DFT results

Task: estimate the r2SCAN result for Be2AlF7 [C2/m].
Answer: total magnetic moment 0.00 μB/formula unit

Q: What does PBEsol+SOC give for CoPd [P4/mmm] (remark: not the ground state)?
A: The total spin moment per formula unit is 0.00 μB.

Task: estimate the HSE06 result for NdP [Fm-3m] (remark: other calculations of this phase find no net moment).
Answer: net moment 3.09 μB per formula unit

Task: estimate the r2SCAN+rVV10 result for Ag16Sn7IrTe16Se8 [Pm].
Answer: total magnetic moment 0.00 μB per formula unit

Q: What does PBEsol give for Co2Ir3W [C2/m] (remark: another spin order may be lower)?
A: The magnetic moment is 2.20 μB/formula unit.

Q: What does r2SCAN give for In8Sn [I4/mmm]?
A: The net moment per formula unit is 0.00 μB.

Q: What does r2SCAN+rVV10 give for K2PaTe4Tl [I-42m]?
A: The net moment per formula unit is 0.00 μB.

Task: estimate the PBEsol result for Pd4Au3 [Immm].
Answer: total magnetic moment per formula unit 0.00 μB

Task: estimate the optB88-vdW result for FeCo2Pt6Ni3 [C2/m] (remark: another spin order may be lower).
Answer: magnetic moment 11.35 μB per formula unit

Q: What does HSEsol give for Pd2TiIn [Fm-3m]?
A: The net magnetic moment per formula unit is 0.69 μB.

Task: estimate the r2SCAN result for BeCu2O4 [Pnma].
Answer: net moment 0.00 μB per formula unit

Q: What does PBEsol give for CrMoN2NbW [P4mm] (remark: another spin order may be lower)?
A: The total spin moment is 1.62 μB per formula unit.

Q: What does HSE06 give for Br6CsKU [F-43m] (remark: another spin order may be lower)?
A: The net moment is 2.00 μB per formula unit.

Task: estimate the r2SCAN result for BiRh4Te7 [R3].
Answer: net moment 0.00 μB/formula unit

Task: estimate the r2SCAN result for GePdSe [P2_13].
Answer: magnetic moment per formula unit 0.00 μB

Task: estimate the LAK result for Co3Ge [Pm-3m].
Answer: magnetic moment per formula unit 5.66 μB